Crystal  Symmetry  System  Functional  Remark  Result
tetragonal HgAl2SiSb4  I-42m, #121  gap: own, wavelength: 365, period: 100, width: 30, height: 150  Meep, on r²SCAN  -  wire-grid extinction ratio at 365 nm 45.7 dB; wire-grid transmittance at 365 nm 61 %
rhombohedral Bi2SnS4 (bismuth tin sulfide)  R-3m, #166  gap: HSE06, wavelength: 365, period: 100, width: 30, height: 150  an index that was given by hand  a lower bound, with an index that was given by hand  wire-grid extinction ratio at 365 nm 67.6 dB